Calculated properties

| formula | space group | case | theory | remark | formation energy [eV/atom] |
|---|---|---|---|---|---|
| monoclinic MgTeO4 | P2/c, no. 13 | - | r2SCAN | - | -1.8 |
| perovskite TbScO3 | - | - | BEEF-vdW | - | -3.6 |
| Ti2RhPd | I4/mmm | - | r2SCAN | - | -0.7 |
| orthorhombic Pd5Al | Pmmn, no. 59 | - | LDA | doubtful: it includes the strain energy of another functional's geometry | -0.4 |
| monoclinic CaGa4O7 | C2/c, no. 15 | - | SevenNet-0 (machine-learned potential) | - | -2.1 |
| tetragonal Mg2Co5PtB2 | P4/mbm, no. 127 | - | r2SCAN | - | -0.1 |
| tetragonal Sr2Mg2BiSb | I4mm, no. 107 | superlattice with 1/1 periodicity | PET-OMat-S (machine-learned potential) | - | -0.7 |
| orthorhombic CoIr2S5 | Pmn21, no. 31 | - | r²SCAN+rVV10 | - | -0.5 |
| trigonal Pd2ZrO6 | P-31m, no. 162 | - | r2SCAN | - | -1.5 |
| monoclinic Sc5ZrAs6 | C2/m, no. 12 | - | r2SCAN | - | -1.6 |
| monoclinic Sr4Y3Sc5O16 | Pm, no. 6 | - | HSE06 | - | -3.5 |
| tetragonal Mg4Cu3Au | P4/mmm, no. 123 | - | r2SCAN | - | -0.2 |
| tetragonal Ti2ZnGa | P4/mmm, no. 123 | - | r2SCAN | - | -0.4 |
| triclinic Au2Br3Cl | P-1, no. 2 | - | r²SCAN+rVV10 | - | -0.2 |
| Mg2PtCu | Fm-3m | - | r²SCAN+rVV10 | - | -0.5 |
| orthorhombic Pt2InGe | Pbcm, no. 57 | - | r2SCAN | - | -0.6 |